Calculated properties

When Ca₂RhPd₃Ge₄ [P-4m2] is calculated with r2SCAN meta-GGA, the electric field gradient V_zz at Ca is 0.80 ×10²¹ V/m², the EFG asymmetry parameter η at the Ca site is 0.22, the modulus of the calcium nuclear quadrupole coupling e²Qq/h is 0.790 MHz, the highest Ca NQR frequency is 0.168 MHz, the electric field gradient V_zz at Rh is -0.99 ×10²¹ V/m² and the EFG asymmetry parameter η at the Rh site is 0.00.

When Ba₃Zn₂Sb₂As₂ [C2/m] is calculated with r2SCAN+rVV10, the real dielectric function ε_1(633 nm) is 16 and the imaginary part of the dielectric function at 633 nm is 5.2.

We ran HSE06 hybrid DFT on Mo₂N [R-3m] and found that its DOS within ~0.2 eV of E_F is 0.387 states/eV per atom and its Fermi-surface average of v_F is 4.992 10⁵ m/s.

When mobile electrons in In₂HfS₃ [P2₁/m] is calculated with r2SCAN with spin–orbit coupling (remark: The undoped crystal's own electrons and holes change the coefficient by 10 μV/K or more up to 10¹⁹ per cm³ at 300 K, up to 10²⁰ at 600 K and up to 10²⁰ at 900 K, and the second set's often at heavier doping and lower temperature too. Those values hang on the gap, and on giving electrons and holes the same relaxation time. r2SCAN usually makes a gap too narrow. HSE06 gives these bands a gap of 0.11 eV), the thermopower S with 1e+18 carriers/cm³ at 600 K is -26 uV/K, the thermopower S with 1e+19 carriers/cm³ at 600 K is -49 uV/K, the thermopower S with 1e+20 carriers/cm³ at 600 K is -141 uV/K and the thermopower S with 1e+21 carriers/cm³ at 600 K is -69 uV/K.

When LaB₆ [Pm-3m] is calculated with r2SCANh, the computed band gap is 0.00 eV.

When SrCd₂Sb₂ [P-3m1] is calculated with r2SCAN meta-GGA, the computed minimum vertical gap between the valence and conduction bands is 0.39 eV.

When Ca₂GaRhO₆ [P2₁/c] is calculated with r2SCAN meta-GGA, the D(E_F) is 0.35 per eV per atom.

When AuPd [I41/amd] (on the lattice of AuCu) is calculated with HSE06 hybrid DFT, the lowest zone-center optical phonon frequency (negative if imaginary) is 122.4 cm-1.

When Co₂VO₃(PO₄) [Cm] is calculated with r2SCAN+U, the shortest P–O bond length is 1.53 Å, the shortest V–O bond length is 1.71 Å and the shortest Co–O bond length is 2.02 Å.

We ran r2SCAN meta-GGA on Mg6RhIn2 [P-62m] and found that its 11 component of the elastic stiffness tensor in Voigt notation is 102 GPa, its 12 component of the elastic stiffness tensor in Voigt notation is 30.6 GPa, its 13 component of the elastic stiffness tensor in Voigt notation is 30.9 GPa, its 33 component of the elastic stiffness tensor in Voigt notation is 88.2 GPa and its 44 component of the elastic stiffness tensor in Voigt notation is 25.9 GPa.

We ran HSE06 hybrid DFT on CaYLi₂Pb₂ [C2/m] and found that its atomic volume is 25.1 Å^3/atom.

We ran HSE06 hybrid DFT on a F-on-O substitution (F_O) in Mg₂Pt₃O₈ [C2/m] (site multiplicity 4, Wyckoff letter i, coordinates 0.4, 0, 0.63) (remark: further charges may be stable) and found that its (+1/0) thermodynamic transition level above the valence band edge is 1.43 eV, its (+1/0) thermodynamic transition level below the conduction band edge is 1.61 eV and its (0/-1) thermodynamic transition level above the valence band edge is 2.36 eV.

When a neutral Se vacancy (site 2 of 2) in Pb4Se3Te [Cmmm] (32-atom cell, from the pure elements) is calculated with PET-MAD-S 1.6 (machine-learned potential), the defect formation energy is 2.82 eV.

When ZrNCl [R-3m] is calculated with r2SCAN+rVV10, the bulk modulus K is 55 GPa.

When the random-alloy phase of Au₀.₂₅₄Al₀.₇₄₆ [Fm-3m] is calculated with r2SCAN meta-GGA, the mixing enthalpy ΔH_mix is -134.9 meV atom⁻¹, the interaction parameter Ω is -0.712 eV per shared site, the ρ is 7.21 g/cm³ and the (V − V_Vegard)/V_Vegard is -1.0 %.

We ran r2SCAN meta-GGA on Ra₃In₄O₉ [R-3m] and found that its m_e* is 0.22 m₀.

We ran r2SCAN meta-GGA on Na2ScPuO6 [R-3] and found that its shortest Pu–O bond length is 1.99 Å, its shortest Sc–O bond length is 2.10 Å and its shortest Na–O bond length is 2.36 Å.

We ran GLLB-SC on AgGaS₂ [P3m1] (+3% axial strain along [11-20] at fixed cross-section) (remark: doubtful: the cells may differ in a second way, such as a distortion that only some of them made, so their differences needn't come from the stated change) and found that its m_e* is 0.47 m₀.

When Tl₃Sn₂TaS₆ [C2/m] is calculated with r2SCAN+rVV10, the density-of-states mass of conduction electrons is 3.1 m₀, the effective conduction band density of states (300 K) is 1.4e+20 cm⁻³, the E_CB2 − E_CB1 is 0.08 eV, the effective mass of holes is 0.21 m₀, the DOS effective mass m*_DOS (holes) is 0.46 m₀ and the N_v at room temperature is 7.9e+18 cm⁻³.

We ran r2SCAN+rVV10 shifted to the HSE06 gap on Ba₂PoO [P4/nmm] and found that its computed absorption threshold measured from the band-gap energy is 0.20 eV, its photon energy hν at the 10 per micron onset of direct absorption is 3.32 eV, its α at 589 nm (direct transitions only) is 0.00 per μm and its η_max of an ideal 0.5 μm thick solar cell (direct transitions only) is 9.6 %.

When RaFeTeO₆ [P312] is calculated with r2SCAN+U, the O 2p orbital occupancy per atom is 5.0 and the VBM-referenced center of mass of the occupied O 2p partial DOS is -2.81 eV.

We ran r2SCAN with HSE06 band edges on the interface between Hf₃Si₂ and diamond (100) (remark: this method failed its lab check) and found that its Φ_Bn is 3.69 eV and its Φ_Bp is 1.61 eV.

When electrons in Ba6AsP3 [R3] is calculated with HSE06 with spin–orbit coupling, the largest ratio of power factor to scattering time at room temperature is 2.2 ×10¹⁰ W/(m K² s), the largest ratio of power factor to scattering time at 600 K is 5.8 ×10¹⁰ W/(m K² s) and the largest ratio of power factor to scattering time at 900 K is 10 ×10¹⁰ W/(m K² s).

When YMgPtCu [F-43m] is calculated with r2SCAN meta-GGA, the imaginary part of the dielectric constant due to interband transitions at 0.5 eV is 62, the imaginary part of the dielectric constant due to interband transitions at 0.75 eV is 56, the imaginary part of the dielectric constant due to interband transitions at 1 eV is 17, the imaginary part of the dielectric constant due to interband transitions at 1.25 eV is 9.4, the imaginary part of the dielectric constant due to interband transitions at 1.5 eV is 7.5 and the imaginary part of the dielectric constant due to interband transitions at 2 eV is 5.8.

We ran r2SCAN+rVV10 on YCl₃ [C2/m] (calculated at 300 K) and found that its κ_L is 1.0 W/m·K, its lattice thermal conductivity κ_l in the absence of isotopic disorder is 1.0 W/m·K, its lattice thermal conductivity including grain-boundary scattering (100 nm grains) is 0.88 W/m·K, its thermal diffusivity due to phonons is 0.78 mm²/s, its volumetric heat capacity at constant volume is 1.30 MJ/(m³ K) and its heat-capacity-weighted anharmonic phonon linewidth as a percentage of frequency is 3.8.

When LaAu₁₀Zn₂ [Fmmm] is calculated with r2SCAN meta-GGA, the average interband dielectric loss factor ε″ over the 800–2500 nm band is 60.

When Am₃Si₆N₁₁ [P4bm] is calculated with r2SCAN meta-GGA, the Am 6d orbital occupancy per atom is 1.3, the VBM-referenced center of mass of the occupied Am 6d partial DOS is -3.45 eV, the Am 5f orbital occupancy per atom is 6.3, the VBM-referenced center of mass of the occupied Am 5f partial DOS is -0.76 eV, the Si 3p orbital occupancy per atom is 1.1 and the VBM-referenced center of mass of the occupied Si 3p partial DOS is -5.60 eV.

When Dy₂SbSe [R-3m] is calculated with r2SCAN+rVV10, the formation energy per atom is -1.73 eV/atom.

When LaSF [Pnma] is calculated with r2SCAN meta-GGA, the La 5d orbital occupancy per atom is 1.4, the VBM-referenced center of mass of the occupied La 5d partial DOS is -2.86 eV, the La 4f orbital occupancy per atom is 0.2, the VBM-referenced center of mass of the occupied La 4f partial DOS is -1.78 eV, the S 3p orbital occupancy per atom is 4.7 and the VBM-referenced center of mass of the occupied S 3p partial DOS is -0.87 eV.

We ran r2SCAN meta-GGA on the NiSr/a-Al₂O₃ interface (remark: a learned potential made the glass; this method failed a lab check: effective work function on HfO₂) and found that its effective work function of the metal on the dielectric is 3.340 eV.

We ran r2SCAN+U on MnSc₆O₁₂ [R-3] and found that its E_VBM − E_VBM(opposite spin) is 0.03 eV and its opposite-spin conduction band edge above the CBM is 2.78 eV.

When La₃Rh₄Ga₂Si₂ [Immm] is calculated with r2SCAN meta-GGA (remark: metallic, and in good metals electrons carry most of the heat), the bulk/shear modulus ratio is 2.86, the longitudinal sound velocity is 4.65 km/s, the shear sound velocity is 2.27 km/s, the average sound velocity is 2.55 km/s, the characteristic Debye temperature Θ is 279 K and the minimum lattice thermal conductivity is 0.69 W/m·K.